Calculated properties

crystal & symmetry & theory & result \\
\hline
Y$_{6}$Si$_{2}$SbTe$_{3}$ & C2/m & r2SCAN+rVV10 & distance between the nearest yttrium and silicon atoms 2.84 angstrom; distance between the nearest yttrium and antimony atoms 3.01 angstrom; distance between the nearest yttrium and tellurium atoms 3.08 angstrom \\
MgAu(SeO3)2 & C2/m & r2SCAN meta-GGA & distance between the nearest selenium and oxygen atoms 1.64 angstrom; distance between the nearest magnesium and oxygen atoms 2.03 angstrom; distance between the nearest gold and oxygen atoms 2.16 angstrom \\
Y6Pd2Ga & Immm & r2SCAN meta-GGA & d$_{NN}$(Pd–Pd) 2.74 angstrom; distance between the nearest yttrium and palladium atoms 2.76 angstrom; distance between the nearest yttrium and gallium atoms 3.06 angstrom \\
Fe$_{2}$Ni$_{8}$B & Immm & r2SCAN meta-GGA & distance between the nearest nickel and boron atoms 1.94 angstrom; distance between the nearest iron and nickel atoms 2.45 angstrom; d$_{NN}$(Ni–Ni) 2.45 angstrom \\
C$_{8}$H$_{14}$Cl$_{5}$InN$_{6}$O$_{3}$ & P$\bar{1}$ & r2SCAN+rVV10 & distance between the nearest oxygen and hydrogen atoms 0.98 angstrom; distance between the nearest nitrogen and hydrogen atoms 1.02 angstrom; distance between the nearest carbon and hydrogen atoms 1.08 angstrom; distance between the nearest carbon and oxygen atoms 1.22 angstrom; distance between the nearest carbon and nitrogen atoms 1.32 angstrom; distance between the nearest hydrogen and chlorine atoms 2.15 angstrom \\
Ra$_{3}$CoNb$_{2}$O$_{9}$ & P$\bar{3}$m1 & r2SCAN+U & distance between the nearest niobium and oxygen atoms 1.93 angstrom; distance between the nearest cobalt and oxygen atoms 2.18 angstrom; distance between the nearest radium and oxygen atoms 2.92 angstrom \\
Cr$_{2}$Ru & Fd$\bar{3}$m & r2SCAN meta-GGA & d$_{NN}$(Cr–Cr) 2.34 angstrom; distance between the nearest chromium and ruthenium atoms 2.74 angstrom \\
Mg$_{2}$Pd$_{2}$Si$_{3}$ & C2/m & r2SCAN meta-GGA & d$_{NN}$(Si–Si) 2.41 angstrom; distance between the nearest palladium and silicon atoms 2.45 angstrom; distance between the nearest magnesium and palladium atoms 2.73 angstrom \\
Ho$_{3}$In$_{5}$ & Cmcm & r2SCAN meta-GGA & d$_{NN}$(In–In) 3.00 angstrom; distance between the nearest holmium and indium atoms 3.08 angstrom \\
Cs$_{2}$Sr$_{2}$(CO$_{3}$)$_{3}$ & I2$_{1}$3 & r2SCAN meta-GGA & distance between the nearest carbon and oxygen atoms 1.29 angstrom; distance between the nearest strontium and oxygen atoms 2.57 angstrom; distance between the nearest cesium and oxygen atoms 3.02 angstrom \\
Zr2Rh5Ge & Pbam & r2SCAN meta-GGA & distance between the nearest rhodium and germanium atoms 2.56 angstrom; distance between the nearest zirconium and rhodium atoms 2.71 angstrom \\
Mg$_{3}$MnPd$_{12}$ & P4/mmm & r2SCAN meta-GGA & distance between the nearest manganese and palladium atoms 2.75 angstrom; d$_{NN}$(Pd–Pd) 2.75 angstrom; distance between the nearest magnesium and palladium atoms 2.77 angstrom \\
Ca3Rh2Pt2Ge4 & Immm & r2SCAN meta-GGA & d$_{NN}$(Ge–Ge) 2.42 angstrom; distance between the nearest platinum and germanium atoms 2.44 angstrom; distance between the nearest rhodium and germanium atoms 2.44 angstrom; distance between the nearest calcium and platinum atoms 3.17 angstrom; distance between the nearest calcium and germanium atoms 3.18 angstrom \\
Cs$_{6}$HI$_{3}$Cl$_{2}$ & C2/m & r2SCAN+rVV10 & distance between the nearest cesium and hydrogen atoms 3.32 angstrom; distance between the nearest cesium and chlorine atoms 3.47 angstrom; distance between the nearest cesium and iodine atoms 3.76 angstrom \\
YScAl3Si2 & Cm & r2SCAN meta-GGA & d$_{NN}$(Si–Si) 2.35 angstrom; distance between the nearest aluminum and silicon atoms 2.54 angstrom; distance between the nearest yttrium and silicon atoms 2.81 angstrom; distance between the nearest scandium and silicon atoms 2.82 angstrom \\
ScPtP & P-6m2 & r2SCAN meta-GGA & distance between the nearest platinum and phosphorus atoms 2.32 angstrom; distance between the nearest scandium and platinum atoms 2.95 angstrom \\